DFT results

Task: estimate the r²SCAN result for Na₂CdTiO₄ (I-4).
Answer: E_above_hull 54 meV atom⁻¹, energy of cohesion 4.67 eV/atom and ρ 3.75 g/cm3

Q: What does r2SCAN+U give for the Y₂VO₅(001) surface (C2/c) (terminated by YO over O, from the bulk band edges)?
A: The E_vac − E_CBM is 2.43 eV.

Q: What does r²SCAN give for Ba2Pt8Ge (Amm2)?
A: The DOS at the Fermi level is 0.45 per eV per atom.

Q: What does r²SCAN give for ScRh₂P₂ (I4/mmm)?
A: The real part of the relative permittivity at 633 nm is 0.22 and the ε2 at 633 nm is 18.

Task: estimate the r²SCAN result for Pb2As3O6Br (P21/m).
Answer: stiffness matrix element C44 8.3 GPa, stiffness matrix element C55 9.2 GPa, stiffness matrix element C66 13.3 GPa, stiffness matrix element C15 -4.4 GPa, stiffness matrix element C25 -1.7 GPa and stiffness matrix element C35 -4.7 GPa

Q: What does GGA-PBEsol give for ordered CuIn₀.₅Ga₀.₅S₂ (I-42m)?
A: The c33 is 105.3 GPa, the c44 is 42.63 GPa, the Poisson's ratio (Voigt–Reuss–Hill average) is 0.331, the longitudinal wave speed cL in a polycrystal is 5.131 km/s, the isotropic aggregate VS is 2.578 km/s and the Debye temperature from elastic constants is 320.0 K.

Task: estimate the GFN1-xTB (tight binding) result for Cu₂ZnI₄ (I-42m).
Answer: Debye temperature from elastic constants 157.5 K

Task: estimate the r²SCAN result for YMgCo₂Ge₂ (P-3m1).
Answer: magnetic moment on the yttrium atom -0.05 Bohr magnetons and magnetic moment on the cobalt atom 0.97 Bohr magnetons

Q: What does r²SCAN give for Ga₂Se₂S (Cc) (600 K)?
A: The cubic anharmonic force as a percentage of the harmonic force at classical thermal displacements is 25, the percent of heat-carrying phonon scattering due to four-phonon processes is 28 and the percentage contribution of tunneling to thermal conductivity is 7.

Task: estimate the r2SCAN+U result for Cs₆NpO₆ (R-3).
Answer: E_above_hull 0.0 meV atom⁻¹ and ρ 5.78 g/cm3

Task: estimate the r²SCAN result for a dilute Ir dopant in four-layer hexagonal BaRuO₃ (remark: it replaces Ru; with a chemical potential of -1.73 eV for the replaced atom).
Answer: enthalpy of solution from the pure element -0.61 eV

Task: estimate the r²SCAN result for HfRhPdZn (I-4m2).
Answer: Hf-site Vzz -4.83 ×10²¹ V/m², ηQ(Hf) 0.00, modulus of the hafnium nuclear quadrupole coupling e²Qq/h 394 MHz, highest Hf NQR frequency 84.4 MHz, Rh-site Vzz 2.23 ×10²¹ V/m² and ηQ(Rh) 0.00

Q: What does HSE06 with spin–orbit coupling give for holes in KZn4P3 (R-3m)?
A: The Seebeck coefficient at 600 K and a carrier concentration of 1e+18 cm⁻³ is 591 μV K⁻¹, the Seebeck coefficient at 600 K and a carrier concentration of 1e+19 cm⁻³ is 393 μV K⁻¹, the Seebeck coefficient at 600 K and a carrier concentration of 1e+20 cm⁻³ is 202 μV K⁻¹ and the Seebeck coefficient at 600 K and a carrier concentration of 1e+21 cm⁻³ is 46 μV K⁻¹.

Task: estimate the r²SCAN result for SrFeIrAs₂ (I-4m2).
Answer: normalized volume derivative of the magnetic moment, (V/M)(dM/dV) 0.50 and bulk modulus −V(∂P/∂V) 78.5 GPa

Task: estimate the r2SCAN with HSE06 band edges result for the N_{O} defect in antiperovskite Na₃OCl.
Answer: luminescence band width at 300 K for capture of a hole by the defect with charge -1 0.56 eV

Task: estimate the r2SCAN+rVV10 result for the CuAu-type NbIr(100)/tetragonal Bi₂O₂Te(101) interface, fit 3.
Answer: shortest interatomic distance across the interface 1.92 Å and interfacial dipole 0.561 eV